First-principles data

[r²SCAN] tetragonal intermetallic Sc3Cu4 in I4/mmm, (001)-plane biaxial strain: +0.8%: net magnetic moment = 0.15 μB/atom
[PBEsol] hexagonal Zr5Sb3O in P6_3/mcm: net magnetic moment = 0.00 μB/atom